| formula | symmetry | theory | result |
|---|---|---|---|
| CHF2KO4S2 | P2_1/c | r2SCAN+rVV10 shifted to the HSE06 gap | refractive index at 589 nm (along b) 1.54; refractive index at 589 nm (at 17° from a) 1.62; refractive index at 589 nm (at 12° from c) 1.67 |
| Ga3AuPd4La2 | P-4m2 | r2SCAN | calculated band gap with spin-orbit coupling 0.00 eV |
| AlGaIr2Ca2 | Ibam | r2SCAN | reflectance (450 nm) 58 %; reflectance (550 nm) 57 %; reflectance (633 nm) 60 %; reflectance (650 nm) 60 % |
| Ir3HoB2 | P6/mmm | r2SCAN | permittivity at 633 nm (ε1) 8.8; permittivity at 633 nm (ε2) 17 |